crystal & symmetry & theory & result \\
\hline
AlBaSr2 & P4/mmm & r2SCAN & Ba 5d projected DOS at the Fermi level (states/eV per Ba atom) 0.71; Sr 4d projected DOS at the Fermi level (states/eV per Sr atom) 0.40; Al 3p projected DOS at the Fermi level (states/eV per Al atom) 0.61 \\
Ba8N2Rh & C2/m & r2SCAN+rVV10 & Ba 5d projected DOS at the Fermi level (states/eV per Ba atom) 0.38; Rh 4d projected DOS at the Fermi level (states/eV per Rh atom) 0.083; N 2p projected DOS at the Fermi level (states/eV per N atom) 0.11 \\
LaYC4 & C2/m & r2SCAN & La 5d projected DOS at the Fermi level (states/eV per La atom) 0.52; La 4f projected DOS at the Fermi level (states/eV per La atom) 0.12; Y 4d projected DOS at the Fermi level (states/eV per Y atom) 0.43; C 2p projected DOS at the Fermi level (states/eV per C atom) 0.16 \\
AsBaO6Te & P312 & r2SCAN & Ba 5d projected DOS at the Fermi level (states/eV per Ba atom) 0.055; As 4s projected DOS at the Fermi level (states/eV per As atom) 0.023; As 4p projected DOS at the Fermi level (states/eV per As atom) 0.005; Te 5s projected DOS at the Fermi level (states/eV per Te atom) 0.80; Te 5p projected DOS at the Fermi level (states/eV per Te atom) 0.006; O 2p projected DOS at the Fermi level (states/eV per O atom) 0.28 \\
AlAu3V & P-1 & r2SCAN & V 3d projected DOS at the Fermi level (states/eV per V atom) 0.98; Au 5d projected DOS at the Fermi level (states/eV per Au atom) 0.080; Al 3p projected DOS at the Fermi level (states/eV per Al atom) 0.23 \\
YRh2Si4 & Pnma & r2SCAN & Y 4d projected DOS at the Fermi level (states/eV per Y atom) 0.22; Rh 4d projected DOS at the Fermi level (states/eV per Rh atom) 0.14; Si 3p projected DOS at the Fermi level (states/eV per Si atom) 0.13 \\
C3CuHf4 & P63/mmc & r2SCAN & Hf 5d projected DOS at the Fermi level (states/eV per Hf atom) 0.48; Cu 3d projected DOS at the Fermi level (states/eV per Cu atom) 0.12; C 2p projected DOS at the Fermi level (states/eV per C atom) 0.12 \\
SrNi & R-3m & r2SCAN+rVV10 & Sr 4d projected DOS at the Fermi level (states/eV per Sr atom) 0.39; Ni 3d projected DOS at the Fermi level (states/eV per Ni atom) 0.27 \\